DFT results

| formula | symmetry | method | remark | E_f [eV atom⁻¹] |
|---|---|---|---|---|
| normal spinel magnesium orthostannate | - | r²SCAN | - | -2.47 |
| thallium bismuth telluride | R-3m, rhombohedral | RPBE | - | -0.33 |
| MoSi2C3 | P3m1, trigonal | HSE06 | doubtful: it includes the strain energy of another functional's geometry | 0.14 |
| In3Nb | I4/mmm, tetragonal | HSE06 | - | -0.02 |
| Sc2Ba2O5 | Ima2, orthorhombic | r²SCAN+rVV10 | - | -3.47 |
| GaAl3AsSb3 | P3m1 | SCAN+rVV10 | - | -0.19 |
| ScHf3Ir2 | Pmc21 | r²SCAN | - | -0.84 |
| RbCsSe2 | Pmc21, orthorhombic | r²SCAN+rVV10 | - | -1.14 |